Calculated properties

HSE06 run on α-GaN, Mn(Ga)-Al(Ga) complex finished: E_bind (p-type limit, EF = Ev, positive = bound) = -0.04 eV, E_bind (EF = Ev + Eg/2, positive = bound) = 0.04 eV, E_bind (n-type limit, EF = Ec, positive = bound) = 0.04 eV, E_bind (neutral pair from neutral constituents, positive = bound) = 0.04 eV
PBE0 run on polar orthorhombic HfO2 (space group Pca2_1), Sr(Hf)-Sc(Hf) complex (remark: the host may rearrange around Sc_Hf–Sr_Hf(+1); the host may rearrange around Sr_Hf(+1)) finished: E_bind (Sc(Hf)⁰ + Sr(Hf)⁺ -> (Sc(Hf)–Sr(Hf))⁺, positive = bound) = 0.71 eV
HSE06 run on monoclinic ZrO2 (space group P21/c), Al on Zr's site next to interstitial H (remark: the host may rearrange around Al_Zr–H_i(+2); the host may rearrange around Al_Zr(+1)) finished: E_bind (Fermi level at the host's own trapped hole's level, positive = bound) = 0.09 eV
r²SCAN run on beta-Si3N4, B(Si)-Al(Si) complex finished: E_bind (Al(Si)⁻ + B(Si)⁰ -> (Al(Si)–B(Si))⁻, positive = bound) = 0.32 eV, E_bind (Al(Si)⁻ + B(Si)⁻ -> (Al(Si)–B(Si))²⁻, positive = bound) = -0.56 eV
r²SCAN run on α-Al2O3 (space group R-3c), Ca on Al's site next to Ti on Al's site finished: E_bind (Ca(Al)⁺ + Ti(Al)⁺ -> (Ca(Al)–Ti(Al))²⁺, positive = bound) = -0.03 eV, E_bind (Ca(Al)⁰ + Ti(Al)⁺ -> (Ca(Al)–Ti(Al))⁺, positive = bound) = 0.35 eV, E_bind (Ca(Al)⁻ + Ti(Al)⁺ -> (Ca(Al)–Ti(Al))⁰, positive = bound) = 0.70 eV, E_bind (Ca(Al)⁻ + Ti(Al)⁰ -> (Ca(Al)–Ti(Al))⁻, positive = bound) = 0.15 eV, E_bind (Ca(Al)⁻ + Ti(Al)⁻ -> (Ca(Al)–Ti(Al))²⁻, positive = bound) = -0.34 eV